formula	space group	case	functional	remark	result
YBi₂O₄I	P4/mmm	at a temperature of 300 K	r2SCAN	-	a-axis lattice thermal conductivity of a single 100 nm grain 6.5 W/m·K; grain-interior phonon thermal conductivity parallel to b at 100 nm grain size 6.5 W/m·K; lattice thermal conductivity along the c axis within a single 100 nm grain 0.83 W/m·K
CaTi2SnO6	Amm2	at 300 K	r2SCAN	-	a-axis lattice thermal conductivity of a single 100 nm grain 5.4 W/m·K; grain-interior phonon thermal conductivity parallel to b at 100 nm grain size 4.0 W/m·K; lattice thermal conductivity along the c axis within a single 100 nm grain 2.4 W/m·K
K₄ZnAs₂	R3̄m	at a temperature of 300 K	r2SCAN+rVV10	-	a-axis lattice thermal conductivity of a single 100 nm grain 1.2 W/m·K; grain-interior phonon thermal conductivity parallel to b at 100 nm grain size 1.2 W/m·K; lattice thermal conductivity along the c axis within a single 100 nm grain 0.89 W/m·K
CaH₄C₄O₆	C222₁	at a temperature of 300 K	r2SCAN	-	lattice thermal conductivity along the c axis within a single 100 nm grain 1.3 W/m·K
BeGeAsP	Cc	at a temperature of 300 K	r2SCAN	-	a-axis lattice thermal conductivity of a single 100 nm grain 14 W/m·K; grain-interior phonon thermal conductivity parallel to b at 100 nm grain size 13 W/m·K; lattice thermal conductivity along the c axis within a single 100 nm grain 14 W/m·K
Cu2MgO4	R3m	at 600 K	r2SCAN	-	a-axis lattice thermal conductivity of a single 100 nm grain 4.4 W/m·K; grain-interior phonon thermal conductivity parallel to b at 100 nm grain size 4.4 W/m·K; lattice thermal conductivity along the c axis within a single 100 nm grain 4.0 W/m·K
Nd₂AlO₃N	I4mm	at a temperature of 600 K	r2SCAN	-	a-axis lattice thermal conductivity of a single 100 nm grain 3.9 W/m·K; grain-interior phonon thermal conductivity parallel to b at 100 nm grain size 3.9 W/m·K; lattice thermal conductivity along the c axis within a single 100 nm grain 2.9 W/m·K
Co(VO)₂(PO₄)₂·4H₂O	P1̄	at a temperature of 300 K	r2SCAN+U	-	lattice thermal conductivity along the c axis within a single 100 nm grain 2.8 W/m·K
HgIn₄As₄Se	R3m	at a temperature of 300 K	r2SCAN+rVV10	-	a-axis lattice thermal conductivity of a single 100 nm grain 2.8 W/m·K; grain-interior phonon thermal conductivity parallel to b at 100 nm grain size 2.8 W/m·K; lattice thermal conductivity along the c axis within a single 100 nm grain 0.79 W/m·K
Gd₂GeO₅	C2/c	at a temperature of 600 K	r2SCAN	-	a-axis lattice thermal conductivity of a single 100 nm grain 1.4 W/m·K; grain-interior phonon thermal conductivity parallel to b at 100 nm grain size 1.4 W/m·K; lattice thermal conductivity along the c axis within a single 100 nm grain 1.4 W/m·K
ordered Cd₀.₂Zn₀.₈Se₀.₈S₀.₂	Imm2	at a temperature of 300 K	r2SCAN	-	a-axis lattice thermal conductivity of a single 100 nm grain 5.3 W/m·K; grain-interior phonon thermal conductivity parallel to b at 100 nm grain size 3.1 W/m·K; lattice thermal conductivity along the c axis within a single 100 nm grain 4.0 W/m·K
TaNiS₅	Cmcm	at a temperature of 600 K	r2SCAN+rVV10	metallic, and in good metals electrons carry most of the heat; the lattice part leaves out scattering by electrons, so may be too high	a-axis lattice thermal conductivity of a single 100 nm grain 8.3 W/m·K; grain-interior phonon thermal conductivity parallel to b at 100 nm grain size 0.67 W/m·K; lattice thermal conductivity along the c axis within a single 100 nm grain 4.0 W/m·K